Computed values

Within EAM (force field), Pt3CuAl2 [P3m1] (remark: doubtful: it relaxed to a cell whose proportions differ from the given one's by over 8%) is found to have a minimum optical phonon frequency ω_min at the Γ point (imaginary modes negative) of 34.55 cm⁻¹. Within PET-MAD-S 1.6 (machine-learned potential), tungsten molybdenum carbide (W3MoC4) [Amm2, No. 38] is found to have a minimum optical phonon frequency ω_min at the Γ point (imaginary modes negative) of 166.0 cm⁻¹. Within PET-OMat-S (machine-learned potential), intermetallic Ti3IrGa5 [P-62m, No. 189] is found to have a minimum optical phonon frequency ω_min at the Γ point (imaginary modes negative) of 101.2 cm⁻¹. potassium nitride (KN3) [R-3m, No. 166] was studied in DFT-PBEsol, where its minimum optical phonon frequency ω_min at the Γ point (imaginary modes negative) equals 128.3 cm⁻¹, its relative permittivity εr (electronic contribution, averaged over directions) equals 2.232, its long-wavelength index of refraction (isotropic average) equals 1.494 and its extraordinary minus ordinary refractive index equals 0.384. When KN3 (I4/mcm) is measured, the electronic permittivity is 2.3 and the size of the birefringence is 0.14 (at 589 nm, approximate value). Within DFT-r2SCAN, intermetallic Ca2AuGa3 [Cm, No. 8] (uniaxially strained by -0.8% along [001]) is found to have a minimum optical phonon frequency ω_min at the Γ point (imaginary modes negative) of 66.62 cm⁻¹. intermetallic BaNiSn2 [R-3m, No. 166] was studied in DFT-r2SCAN, where its minimum optical phonon frequency ω_min at the Γ point (imaginary modes negative) equals 83.50 cm⁻¹, its e-ph resistivity at 300 K (I ∥ ab) equals 16.91 μΩ·cm, its phonon contribution to the c-axis resistivity at 300 K equals 42.37 μΩ·cm, its dimensionless electron–phonon coupling λel-ph equals 0.281 and its electron mean free path at 300 K equals 10.10 nm. Within DFT-HSE06, TiO2 [P21/c] is found to have a minimum optical phonon frequency ω_min at the Γ point (imaginary modes negative) of 17.21 cm⁻¹. intermetallic Co5Pd [P-3m1, No. 164] (external pressure of 15 GPa) was studied in DFT-PBEsol, where its minimum optical phonon frequency ω_min at the Γ point (imaginary modes negative) equals 79.39 cm⁻¹. InGaPSb [Pmm2, No. 25] was studied in DFT-HSE06, where its minimum optical phonon frequency ω_min at the Γ point (imaginary modes negative) equals 36.08 cm⁻¹. In4GaAsSb4 [Imm2, No. 44] (+2.4% equibiaxial strain in (001), other strain components zero) was studied in DFT-r2SCAN, where its minimum optical phonon frequency ω_min at the Γ point (imaginary modes negative) equals 37.52 cm⁻¹. TaP [I41md] (-1.6% uniaxial strain along [110]) was studied in DFT-PBEsol, where its minimum optical phonon frequency ω_min at the Γ point (imaginary modes negative) equals 144.3 cm⁻¹. intermetallic Zr2Co2Ag [Immm, No. 71] (-1.5% equibiaxial strain in (001)) was studied in DFT-PBEsol, where its minimum optical phonon frequency ω_min at the Γ point (imaginary modes negative) equals 109.8 cm⁻¹. indium scandium aluminum nitride (InScAl3N5) [R3m, No. 160] was studied in PET-MAD-S 1.6 (machine-learned potential), where its minimum optical phonon frequency ω_min at the Γ point (imaginary modes negative) equals 75.81 cm⁻¹. Within vdW-DF-cx, calcium lead telluride (CaPbTe2) [P4/mmm, No. 123] is found to have a minimum optical phonon frequency ω_min at the Γ point (imaginary modes negative) of 36.11 cm⁻¹. Within HISS, lanthanum palladium silicide (LaPd2Si) [R-3m, No. 166] (constrained to the LaPd2Ga lattice) is found to have a minimum optical phonon frequency ω_min at the Γ point (imaginary modes negative) of 76.93 cm⁻¹. Within PET-OMAD-S (machine-learned potential), GaAl2BN4 [Pm, No. 6] is found to have a minimum optical phonon frequency ω_min at the Γ point (imaginary modes negative) of 187.2 cm⁻¹. BaHOBr [P6_3mc, No. 186] (constrained to the SrHOBr lattice) was studied in DFT-r2SCAN, where its minimum optical phonon frequency ω_min at the Γ point (imaginary modes negative) equals 36.38 cm⁻¹. Within DFT-PBEsol, intermetallic TaTiAu8 [Cmmm, No. 65] is found to have a minimum optical phonon frequency ω_min at the Γ point (imaginary modes negative) of 52.70 cm⁻¹. potassium vanadium iodide (KVI3) [P6_3/mmc, No. 194] was studied in DFT-PBEsol (remark: not the ground state), where its minimum optical phonon frequency ω_min at the Γ point (imaginary modes negative) equals -28.42 cm⁻¹. Within DFT-r2SCAN, CdZnSi2As4 [I-4] (+1% biaxial strain in the (100) plane) is found to have a minimum optical phonon frequency ω_min at the Γ point (imaginary modes negative) of 64.30 cm⁻¹. lanthanum gallium oxide (La3GaO) [Pm-3m, No. 221] was studied in DFT (LDA), where its minimum optical phonon frequency ω_min at the Γ point (imaginary modes negative) equals 80.03 cm⁻¹. Within GFN1-xTB (tight binding), Al4NAs3 [Amm2, No. 38] (+2% equibiaxial strain in (010)) (remark: doubtful: it relaxed to a cell whose proportions differ from the given one's by over 8%) is found to have a minimum optical phonon frequency ω_min at the Γ point (imaginary modes negative) of 29.75 cm⁻¹. magnesium indium selenide (MgIn2Se4) [P-42m, No. 111] was studied in BLYP, where its minimum optical phonon frequency ω_min at the Γ point (imaginary modes negative) equals 57.06 cm⁻¹. Cs2Ni3Se4 [Fmmm] was studied in DFT-PBEsol, where its minimum optical phonon frequency ω_min at the Γ point (imaginary modes negative) equals 49.55 cm⁻¹. magnesium indium aluminum oxide (MgInAlO4) [Imma, No. 74] was studied in DFT-PBEsol, where its minimum optical phonon frequency ω_min at the Γ point (imaginary modes negative) equals 104.4 cm⁻¹, its relative permittivity εr (electronic contribution, averaged over directions) equals 3.634 and its long-wavelength index of refraction (isotropic average) equals 1.906. Al4NPAs2 [Amm2, No. 38] (constrained to the Ga4NPAs2 lattice) was studied in DFT-PBEsol, where its minimum optical phonon frequency ω_min at the Γ point (imaginary modes negative) equals 77.87 cm⁻¹. Within PET-OMAD-S (machine-learned potential), magnesium beryllium phosphide (Mg2BeP2) [P3m1, No. 156] is found to have a minimum optical phonon frequency ω_min at the Γ point (imaginary modes negative) of 102.3 cm⁻¹. Within DFT (LDA), calcium cadmium telluride (Ca2CdTe3) [P-3m1, No. 164] is found to have a minimum optical phonon frequency ω_min at the Γ point (imaginary modes negative) of 63.85 cm⁻¹. Within DFT (LDA), LiRbK2OI2 [I4mm] is found to have a minimum optical phonon frequency ω_min at the Γ point (imaginary modes negative) of -25.44 cm⁻¹. silver fluoride (AgF2) [P2_1/c, No. 14] (-0.5% equibiaxial strain in (001)) was studied in DFT-HSE06, where its minimum optical phonon frequency ω_min at the Γ point (imaginary modes negative) equals -382.7 cm⁻¹. Within DFT (LDA), FeSi2 [P4/mmm] (-2% uniaxial strain along [001]) is found to have a minimum optical phonon frequency ω_min at the Γ point (imaginary modes negative) of 235.6 cm⁻¹. barium lead fluoride (BaPbF6) [R-3m, No. 166] (constrained to the BaSnF6 lattice) was studied in DFT-PBEsol, where its minimum optical phonon frequency ω_min at the Γ point (imaginary modes negative) equals -75.14 cm⁻¹, its relative permittivity εr (electronic contribution, averaged over directions) equals 2.766, its long-wavelength index of refraction (isotropic average) equals 1.663 and its extraordinary minus ordinary refractive index equals 0.078.